Simulation summary

r2SCAN predicts that Y2SnGe (C2/m) (2 + 2 superlattice) has a volume per atom of 25.1 Å³ per atom.
r2SCAN+rVV10 with HSE06 band edges gives a sulfur antisite on the molybdenum site (S_Mo) in 3R-molybdenum sulfide selenide (at the chemical potential limit most favorable to the defect) an E_form at the VBM (q = +1) of 3.90 eV, an E_form at the VBM (q = 0) of 3.73 eV, an E_form at the VBM (q = -1) of 4.36 eV, an E_form at the VBM (q = -2) of 5.51 eV and an E_form at the VBM (q = -3) of 7.21 eV.
r2SCAN with spin–orbit coupling predicts that NdTeCl (P4/nmm) (remark: The undoped crystal's own electrons and holes change the coefficient by 10 μV/K or more up to 10¹⁸ per cm³ at 600 K and up to 10¹⁹ at 900 K, and the second set's often at heavier doping and lower temperature too. Those values hang on the gap, and on giving electrons and holes the same relaxation time. r2SCAN usually makes a gap too narrow. In the DFT code and without spin-orbit coupling, HSE06 gives these bands a gap of 1.00 eV) has an undoped a-axis Seebeck coefficient at 300 K of 98 uV/K, an undoped a-axis Seebeck coefficient at 600 K of 12 uV/K, an undoped a-axis Seebeck coefficient at 900 K of -28 uV/K, a Seebeck coefficient Sc of the undoped material at 300 K of -444 uV/K, a Seebeck coefficient Sc of the undoped material at 600 K of -258 uV/K and a Seebeck coefficient Sc of the undoped material at 900 K of -173 uV/K.
r2SCAN+SOC gives Sr2Pd3CdBi4 (P-4m2, #115) (remark: doubtful: it includes the strain energy of another functional's geometry) an enthalpy of formation of -0.54 eV per atom.
r2SCAN predicts that YRuPd2B (P4/mmm, #123) has a DOS at EF of 0.13 per eV per atom.
r2SCAN shifted to the HSE06 gap with spin–orbit coupling gives Bi2CuScSe5 (Cmc21, #36) a computed optical absorption onset relative to Eg of 0.17 eV, an optical absorption edge at 10 μm⁻¹ (direct transitions only) of 1.78 eV, an optical absorption coefficient for vertical transitions at a wavelength of 589 nm of 23 per μm and an ideal solar cell efficiency η (thickness L = 0.5 μm, direct absorption) of 27.0 %.
r2SCAN+rVV10 gives Sr3Ta4O12 (Im-3, #204) a density of 7.73 g cm⁻³, a signed distance to the hull of all other phases (positive above) of 22 meV/atom, an energy of cohesion of 7.14 eV per atom and a density of states at the Fermi energy of 0.18 per eV per atom.
r2SCAN gives CaSn3Te4 (I-43m, #217) a volume per atom of 32.7 Å³ per atom.
r2SCAN predicts that Sr2PdMoO6 (C2/m, #12) has a band-gap shift per unit pressure of 6.1 meV/GPa, a computed ∂Eg/∂(ln V) of -0.72 eV, a computed aV (lowest direct gap) of -1.40 eV and a bulk modulus (K) of 117 GPa.
r2SCAN gives Mn2FeBe (Imm2, #44) a density of 6.21 g cm⁻³, a signed distance to the hull of all other phases (positive above) of 130 meV/atom, an energy of cohesion of 3.69 eV per atom and a density of states at the Fermi energy of 0.58 per eV per atom.
r2SCAN+rVV10 predicts that a neutral selenium vacancy (V_Se) in HgGa4As4Se (R3m, #160) (Se-rich conditions) has a defect formation energy without geometry optimisation of 2.86 eV and a ΔM_tot of 0.0 μ_B.
r2SCAN+rVV10 with HSE06 band edges gives a monoclinic HfSe3(10-1)/rhombohedral RbTmO2(10-14) stack (remark: 4f levels left out) a valence band offset of HfSe3 with respect to RbTmO2 of 1.37 eV and a conduction band offset of HfSe3 with respect to RbTmO2 of -2.92 eV.
MACE-MPA-0 (machine-learned potential) gives CaIn3 (Pm-3m, #221) an enthalpy of formation of -0.34 eV per atom.
r2SCAN+rVV10 gives RaGdCuTe3 (Cmcm, #63) an energy above the convex hull of 0.0 meV/atom, an energy of cohesion of 4.37 eV per atom, a density of 7.12 g cm⁻³ and an energy of formation including the spin-orbit interaction of -1.427 eV per atom.
r2SCAN+rVV10 with HSE06 band edges gives an indium vacancy (V_In) in indium monotelluride (InTe) (R-3m, #166) (at the chemical potential limit most favorable to the defect) (remark: further charges may be stable) a defect formation energy at mid-gap of 0.58 eV.
PBEsol predicts that CaMnSb2 (P4/nmm, #129) has a resistivity ρ at 300 K of 36.0 micro-ohm cm.
LDA predicts that ScIrTiSi2 (C2/m, #12) (remark: doubtful: it includes the strain energy of another functional's geometry) has an enthalpy of formation of -0.94 eV per atom.
r2SCAN+rVV10 gives K4AgU3S8 (R-3m, #166) a Bader volume averaged over K sites of 20.8 Å3, a Bader volume averaged over Ag sites of 20.4 Å3, a Bader volume averaged over U sites of 20.3 Å3 and a Bader volume averaged over S sites of 31.2 Å3.
r2SCAN+rVV10 predicts that hexagonal Sr(10-11) on top of C54 RuAl2(001) (remark: this method failed a lab check: work of separation) has a work of separation W_sep of 1.93 J/m2.
r2SCAN gives KAlP4O12 (C2/m, #12) an electron effective mass me* at 26° from c of 0.61 m_0 and an electron effective mass perpendicular to that direction of 0.54 m_0.
r2SCAN gives Ti4Nb2Mo (P-1, #2) an energy width ΔE of the hyperbolic window of 0.00 eV and a mean ε2 over 800–2500 nm (interband only, no Drude term) of 60.
r2SCAN+U gives LuTiO3 perovskite an incompressibility of 189 GPa.
r2SCAN with HSE06 band edges predicts that Ta vacancy in MgTa2O6 (P42/mnm) has a no. of unpaired e⁻ (charge 0) of 1, a no. of unpaired e⁻ (charge -4) of 1 and a no. of unpaired e⁻ (charge -5) of 0.00.
r2SCAN predicts that Y3Pd5 (Cmcm) has a volume-normalised absorption cross-section of a small spherical particle in water over 400–700 nm of 17 μm²/μm³ and a volume-normalised absorption cross-section of a small spherical particle in water over 700–1350 nm of 6.3 μm²/μm³.